Calculated properties

formula & symmetry & system & theory & calculated electronic band gap [eV] \\
\hline
Li3RhO4 & Cmmm & +1% biaxial strain in the (010) plane & TASK & 0.9 \\
As$_{2}$CaMgRb$_{2}$ & P$\bar{4}$m2, No. 115 & - & DD-r2SCANH & 2.4 \\
AlBiO$_{6}$W & Pna2$_{1}$, No. 33 & - & DD-r2SCANH with spin-orbit coupling & 3.9 \\
AsAu$_{2}$P$_{2}$ & C2/m, No. 12 & - & HSE06 & 0.1 \\